Compound  Space group  Functional  Result
Ru3GaGe2  P6/mmm  MACE-MPA-0 (machine-learned potential)  cell volume (Z = 1) 101.2 Å³
cubic perovskite I3KSn  -  DFT (LDA)  cell volume 223.2 Å³; number of atoms in the cell 5
GaO2SY  No. 99  DFT-PBEsol  cell volume (5 atoms) 76.14 Å³
AlMn2Ta  No. 225  DFT (r2SCAN)  cell volume (16 atoms) 232.0 Å³